Calculated properties

formula & space group & theory & formation energy [eV per atom] \\
\hline
monoclinic PaSe$_2$Cl & P2$_1$/m, monoclinic & optB86b-vdW & -1.53 \\